CaCrCuAs2 (space group I-4m2)
functional: r2SCAN
mean atomic volume: 19.1 Å^3/atom

PtAu14Zn (space group Amm2)
functional: r2SCAN
calculated band gap Eg: 0.00 eV

Ba2Ge (space group Pnma), holes
functional: r²SCAN with spin–orbit coupling
remark: The undoped crystal's own electrons and holes change the coefficient by 10 μV/K or more up to 10¹⁸ per cm³ at 300 K, up to 10¹⁹ at 600 K and up to 10²⁰ at 900 K, and the second set's often at heavier doping and lower temperature too. Those values, of which some even have their sign reversed, hang on the gap, and on giving electrons and holes the same relaxation time. r2SCAN usually makes a gap too narrow. HSE06 gives these bands a gap of 0.33 eV
thermopower at 900 K for a doping level of 1e+20 cm⁻³: 216 uV/K
thermopower at 900 K for a doping level of 1e+21 cm⁻³: 136 uV/K

ScAg6Al6 (space group Immm)
functional: r2SCAN
interband part of Im ε(ω) at a photon energy of 0.5 eV: 90
interband part of Im ε(ω) at a photon energy of 0.75 eV: 71
interband part of Im ε(ω) at a photon energy of 1 eV: 49
interband part of Im ε(ω) at a photon energy of 1.25 eV: 41
interband part of Im ε(ω) at a photon energy of 1.5 eV: 35
interband part of Im ε(ω) at a photon energy of 2 eV: 27

Sc6SbAs3S2 (space group C2/m)
functional: r2SCAN
electric field gradient (EFG) Vzz at antimony nuclei: -1.44 ×10²¹ V/m²
Sb-site field-gradient asymmetry parameter: 0.12
Sb NQCC (absolute value): 18.9 MHz
maximum antimony nuclear quadrupole resonance (NQR) frequency: 5.65 MHz
electric field gradient (EFG) Vzz at sulfur nuclei: 0.63 ×10²¹ V/m²
S-site field-gradient asymmetry parameter: 0.87

Hf5ZrFe2 (space group Cm)
functional: r2SCAN
calculated band gap Eg: 0.00 eV

CaCo2B6 (space group Immm)
functional: r2SCAN
modulus of elasticity in shear: 150 GPa
Young's modulus E: 366 GPa

LiCe(BH4)3Cl (space group I-43m)
functional: HSE06
calculated Eg (direct): 4.58 eV

Na3Ca3GaP4(11-20) surface (space group P63mc), outermost layer Na (out of NaCaP), subsurface CaP (out of NaCaP) and NaCaGaP2
functional: r2SCAN
azimuthally averaged tensile surface stress: 0.0 N/m

MgZnSn2As4 (space group I-4), oxygen dopant on an arsenic site (O_As)
functional: r²SCAN+rVV10 with HSE06 band edges
remark: further charges may be stable
PL FWHM (300 K, hole capture, initial charge -1): 0.27 eV

BaTeS2 (space group Imm2), electrons
functional: r²SCAN with spin–orbit coupling
remark: The undoped crystal's own electrons and holes change the coefficient by 10 μV/K or more up to 10¹⁸ per cm³ at 900 K, and the second set's often at heavier doping and lower temperature too. Those values hang on the gap, and on giving electrons and holes the same relaxation time. r2SCAN usually makes a gap too narrow. HSE06 gives these bands a gap of 1.64 eV
thermopower at 900 K for a doping level of 1e+18 cm⁻³: -638 uV/K
thermopower at 900 K for a doping level of 1e+19 cm⁻³: -527 uV/K
thermopower at 900 K for a doping level of 1e+20 cm⁻³: -333 uV/K
thermopower at 900 K for a doping level of 1e+21 cm⁻³: -155 uV/K

Co34Fe51Zr15 amorphous alloy
functional: r2SCAN
remark: a learned potential made the glass
harmonic phonon specific heat at 500 K: 0.390 J g⁻¹ K⁻¹
harmonic phonon specific heat at 600 K: 0.394 J g⁻¹ K⁻¹

monoclinic BiSe2 (100) on top of cubic InP (110)
functional: r²SCAN+rVV10
shortest film–substrate distance: 2.61 angstrom

La2Cu2O2TeS (space group P4mm), self-trapped electron
functional: r2SCAN
remark: no self-trapped carrier was found
energy gain upon self-trapping: 0.00 eV

Sr3Ga3Ge2TaO14 (space group P321)
functional: r2SCAN
C11: 150 GPa
C12: 68.2 GPa
C13: 73.6 GPa
C33: 198 GPa
C44: 52.4 GPa
C14: -5.6 GPa

C2H3AuClN (space group P21/m), external pressure of 1 GPa
functional: G0W0+BSE
Eb (lowest direct exciton): 1.014 eV
E_opt (first bright exciton): 4.512 eV
n at 589 nm including e–h interaction: 1.954